First-principles data

A Sc dopant on a Zr site complexed with a Ti dopant on a Zr site (Sc_Zr–Ti_Zr) in baddeleyite (zirconium dioxide) was studied in HSE06 (remark: the host may rearrange around Sc_Zr–Ti_Zr(+1)), where its (+1/0) CTL above the VBM equals 0.41 eV and its (+1/0) CTL below the CBM equals 4.79 eV.

the tetragonal CdSnP₂(110)/tetragonal CdSnAs₂(110) heterojunction was studied in r2SCAN+rVV10 with HSE06 band edges (remark: not checked against measurements), where its valence band offset ΔEv (positive if lower in CdSnAs₂) equals -0.44 eV and its conduction band offset ΔEc (positive if lower in CdSnAs₂) equals 0.57 eV.

Within r2SCAN+rVV10, rhombohedral RbBaCl₃ (No. 161) is found to have an enthalpy of formation of -2.64 eV per atom.

Within r2SCAN+rVV10 with HSE06 band edges, Te vacancy in MgCdTeSe (R3m) is found to have a zero-phonon line (ZPL) for electron capture at q = +2 of 1.12 eV and a configuration-coordinate crossing-point barrier for electron capture by the +2 charge state of 0.00 eV.

Sr3Mg7Pd4 (C2/m) was studied in r²SCAN, where its real part of the dielectric function at 633 nm equals -14 and its ε2 at 633 nm equals 10.

Holes in Ca2GeSe3 (Immm) was studied in r2SCAN with spin–orbit coupling, where its 900 K Seebeck coefficient when doped to 1e+18 carriers per cubic centimeter equals 722 μV/K, its 900 K Seebeck coefficient when doped to 1e+19 carriers per cubic centimeter equals 524 μV/K, its 900 K Seebeck coefficient when doped to 1e+20 carriers per cubic centimeter equals 325 μV/K and its 900 K Seebeck coefficient when doped to 1e+21 carriers per cubic centimeter equals 120 μV/K.

Within r²SCAN, Hf4VIr3 (I4/mmm) is found to have a C_abs/V of a small sphere in water (400–700 nm) of 13 μm²/μm³ and a C_abs/V of a small sphere in water (700–1350 nm) of 5.1 μm²/μm³.

Within r²SCAN, hexagonal Nb₂Co₃Ir (No. 194) is found to have a net spin moment of 0.00 μB/atom.

I41/amd Mo2N(001) on Pm-3m PaIr3(100) was studied in r2SCAN+rVV10, where its ideal work of separation equals 4.76 J m⁻², its minimum interfacial distance equals 2.32 angstrom and its V_CPD equals -1.33 eV.

Within MACE-MPA-0 (machine-learned potential), tetragonal CeCuOSe (No. 129) is found to have a G_Hill of 30.37 GPa, an E_VRH of 79.89 GPa, an elastic constant C11 of 139.8 GPa, an elastic constant C12 of 44.96 GPa, an elastic constant C13 of 52.10 GPa and an elastic constant C33 of 85.45 GPa.

Within r²SCAN, monoclinic Sr₂BiPdO₆ (No. 14) is found to have a daylight transmittance of a 10 nm film of 50 %, a hyperbolic window width of 0.00 eV and a mean ε2 over 800–2500 nm (interband only, no Drude term) of 4.8.

hexagonal LiBa₄Ta₃O₁₂ (No. 186) was studied in HSEsol, where its calculated electronic band gap equals 4.68 eV.

hexagonal Ca₂IrAl₃ (No. 194) was studied in r²SCAN, where its (1/ρ)(dρ/dT) at 300 K equals 0.38 % per K, its 77 K resistivity equals 5.2 μΩ·cm, its 8 nm wire resistivity at 300 K along the best of three axes equals 64 μΩ·cm, its current-weighted MFP at 300 K equals 5.2 nm, its transport relaxation time τtr (Drude model, 300 K) equals 11 fs and its carrier thermal conductivity at 300 K according to the Wiedemann–Franz law equals 18 W m⁻¹ K⁻¹.

monoclinic ZrTaC (No. 12) was studied in r²SCAN (remark: elastically unstable), where its C46 equals -93.7 GPa.

Within r²SCAN, La2BiO5 (C2) is found to have a C44 of 24.2 GPa, a C55 of 42.0 GPa, a C66 of 27.4 GPa, a C15 of -4.2 GPa, a C25 of -2.1 GPa and a C35 of -10.5 GPa.

An Ag dopant on a Zn site (Ag_Zn) in trigonal ordered ZnTe₀.₈Se₀.₂ (No. 156) was studied in r2SCAN+rVV10, against HSE06's band edges, where its defect emission peak energy equals 0.60 eV and its classical carrier capture barrier ΔEb equals 0.39 eV.

Within r²SCAN, tetragonal Ac₃Pa₂N₅S₂ (No. 139) is found to have a mn* parallel to the (001) plane of 0.42 m_e and a conduction-band effective mass along c of 0.57 m_e.

Within r²SCAN, tetragonal SiO₂ (silica) (No. 122) (remark: signs depend on the cell's orientation) is found to have a r41 of -0.52 pm/V and a r63 of -0.47 pm/V.

orthorhombic La₄Pt₃Ag (No. 25) was studied in r²SCAN, where its mean Bader charge on lanthanum atoms equals 1.47 e, its mean Bader charge on platinum atoms equals -1.60 e and its mean Bader charge on silver atoms equals -1.07 e.

Within r2SCAN+rVV10, monoclinic C₁₂H₁₅NO₆ (No. 4) is found to have an energy separation between the two highest valence bands of 0.00 eV.

Within r²SCAN, tetragonal HfZr₂SnO₈ (No. 111) is found to have a ρ of 7.524 g/cm3, a nearest-neighbor distance averaged over all atoms of 2.061 angstrom, an a of 5.120 angstrom, a c of 5.116 angstrom and a mean bond length between the Sn site and its 4 nearest neighbours of 1.971 angstrom.

Within r²SCAN, Ti3Ni12Sb (P4/mmm) is found to have a C_abs/V of a small sphere in water (400–700 nm) of 9.1 μm²/μm³ and a C_abs/V of a small sphere in water (700–1350 nm) of 2.3 μm²/μm³.

Within r²SCAN, monoclinic BaY₂F₈ (BYF) (No. 12) (remark: without LO-TO splitting) is found to have a maximum zone-center phonon frequency (no LO-TO splitting) of 451 cm-1.

Within r²SCAN, orthorhombic Co₃VSe₂S₂ (No. 35) is found to have an average Bader volume per Co atom of 13.4 Å3, an average Bader volume per V atom of 9.8 Å3, an average Bader volume per Se atom of 28.5 Å3 and an average Bader volume per S atom of 24.8 Å3.